{"formula": "Fe2CoNiB4", "sg": "Amm2", "xc": "PET-OMat-S (machine-learned potential)", "bulk modulus [GPa]": 271}
{"formula": "ordered Al0.5In0.5Se", "sg": "P4/mmm", "case": "superlattice, 1/1 stacking", "xc": "MACE-MPA-0 (machine-learned potential)", "bulk modulus [GPa]": 45}
{"formula": "ordered Rb0.5K2.5As", "sg": "P3m1", "xc": "MACE-MPA-0 (machine-learned potential)", "bulk modulus [GPa]": 15}
{"formula": "SiO2", "sg": "Ia-3d", "xc": "r²SCAN", "bulk modulus [GPa]": 101, "experiment": "SiO2 (amorphous, silica glass): bulk modulus 37 GPa"}
{"formula": "Mg3Rh", "sg": "P6_3cm", "xc": "r²SCAN", "bulk modulus [GPa]": 71}
{"formula": "ZnGa3", "sg": "Cmmm", "xc": "r²SCAN", "bulk modulus [GPa]": 64}
{"formula": "Mg3CuAg2In3", "sg": "P-62m", "xc": "r²SCAN", "bulk modulus [GPa]": 67}
{"formula": "TiTaO4", "sg": "I4_1md", "xc": "r2SCAN+U", "bulk modulus [GPa]": 225}